CsPbBSe3 (space group P63/mmc); r2SCAN+rVV10; net moment: 0.0 μB/atom